Computed values

compound & space group & theory & result \\
\hline
MgGaN & P4/nmm & r2SCAN & compression modulus 115 GPa \\
tetragonal Sr$_3$Ag$_2$Sc$_2$O$_5$S$_2$ & I4/mmm, tetragonal & r2SCAN & volume per atom 16.4 A^3/atom \\